Calculated properties

| Crystal | Space group | Theory | Result |
|---|---|---|---|
| In4Sb3Se | Pmm2 | r2SCAN | unit-cell volume 221.9 Å³; number of formula units Z 1; volume per atom 27.73 Å³ |
| cesium strontium iodide | R-3c | r2SCAN+rVV10 | unit-cell volume (hexagonal axes) 1489 Å³; number of formula units Z 6; volume per atom 49.62 Å³ |
| RhNi2Mg3 | P4/mmm | rVV10 | unit-cell volume 87.69 Å³; number of formula units Z 1 |
| SnGeO4 | P2/c | r2SCAN+rVV10 | unit-cell volume 124.3 Å³; number of formula units Z 2 |
| Al3CuCo | I4mm | PET-OMat-S (machine-learned potential) | unit-cell volume (Z = 2) 133.3 Å³; volume per atom 13.33 Å³ |
| Mo4GeC2P | P-6m2 | r2SCAN | unit-cell volume 104.3 Å³; number of atoms in the cell 8 |
| rock-salt yttrium nitride | - | LDA | unit-cell volume 112.0 Å³; number of formula units Z 4 |
| CdHg5S2Se4 | P1 | r2SCAN | unit-cell volume (Z = 1) 340.0 Å³ |
| PtTaSe3Te | Cm | rev-vdW-DF2 | unit-cell volume 281.4 Å³; number of formula units Z 2 |
| Mo4NbAl | P-3m1 | PET-OMat-S (machine-learned potential) | unit-cell volume 96.22 Å³; number of atoms in the cell 6 |
| Sn3S2Se | P-3m1 | r2SCAN | unit-cell volume 151.5 Å³; number of atoms in the cell 6 |
| Ag2Ba | P6/mmm | SG4 | unit-cell volume 84.92 Å³; number of atoms in the cell 3 |
| Mg2Pb2SSe3 | P3m1 | PBEsol | unit-cell volume 244.9 Å³; number of formula units Z 1 |
| vacancy-ordered double perovskite K2PdCl6 | Fm-3m | r2SCAN | unit-cell volume (36 atoms) 929.2 Å³ |
| diniobium carbide | P-3m1 | r2SCAN | unit-cell volume 42.36 Å³; number of atoms in the cell 3; volume per atom 14.12 Å³ |
| elpasolite LaLiCs2I6 | - | PBEsol | unit-cell volume (Z = 4) 1730 Å³ |
| LaC6 | P63/mmc | PBEsol | unit-cell volume 152.9 Å³; number of atoms in the cell 14 |
| rock-salt zirconium nitride | - | PET-OMAD-S (machine-learned potential) | unit-cell volume (Z = 4) 94.22 Å³; volume per atom 11.78 Å³ |
| NbRh3 | Pm-3m | MACE-MPA-0 (a learned potential that was trained on PBE), at its own relaxed structure and not DFT's | unit-cell volume (Z = 1) 59.80 Å³ |
| Ag9Cr2Ti | P4/mmm | MACE-MPA-0 (machine-learned potential) | unit-cell volume 214.5 Å³; number of atoms in the cell 12; volume per atom 17.88 Å³ |
| TiV2N | P4/nmm | r2SCAN | unit-cell volume 92.96 Å³; number of atoms in the cell 8 |
| bismuth oxyiodate | Pca21 | PBEsol | unit-cell volume (Z = 4) 350.9 Å³; volume per atom 14.62 Å³ |
| SmBiS3 | Pnma | r2SCAN | unit-cell volume (Z = 4) 486.4 Å³; volume per atom 24.32 Å³ |
| AgKC2 | P4/mmm | SevenNet-l3i5 (machine-learned potential) | unit-cell volume (Z = 1) 100.3 Å³; volume per atom 25.09 Å³ |